Calculated properties

1. C28H22N2O18Sm2 [P-1], vacancy on the H sublattice, site 2i at 0.43 0.39 0.93: r2SCAN+rVV10 with HSE06 band edges number of unpaired electrons in the 0 charge state 1, number of unpaired electrons in the -1 charge state 0.00
2. LaRh2Al3 [Cmcm]: r2SCAN theoretical density 6.39 g/cm³
3. BiFe2Cl8 [C2/m]: r2SCAN+U+rVV10 magnitude of the Fe spin magnetic moment with spin-orbit coupling 3.65 μ_B
4. ZrSnSeS3 [Pmn2_1], at 300 K: r2SCAN+rVV10 wavenumber below which modes carry 50% of the heat in a polycrystal with 100 nm grains 53 1/cm, wavenumber below which modes carry 90% of the heat in a polycrystal with 100 nm grains 107 1/cm
5. Sr2La2MgTi3O12 [P2_1/c]: r2SCAN size of the La NMR quadrupolar coupling C_Q 57.4 MHz, highest nuclear quadrupole resonance frequency of lanthanum 11.4 MHz, principal EFG component V_zz at the Mg site 1.48 ×10²¹ V/m², EFG asymmetry (Mg) 0.13, size of the Mg NMR quadrupolar coupling C_Q 7.13 MHz, highest nuclear quadrupole resonance frequency of magnesium 2.13 MHz
6. AgCrIO6 [P-31c]: r2SCAN ρλ product along the least favorable axis 118 ×10⁻¹⁶ Ω m², transport spin polarization P_t 100 %
7. HfSSe [C2/m], 2D sheet, 5 layers: r2SCAN+D3(BJ) energy of cleavage 0.3 J/m²
8. Pt2AgAu3 [Cmcm]: r2SCAN+rVV10 formation energy from the elements 0.0 eV per atom